DFT results

formula & space group & method & energy of formation [eV/atom] \\
\hline
Tl2MnTe3O12 & R-3m & DFT (r2SCAN) & -1.2 \\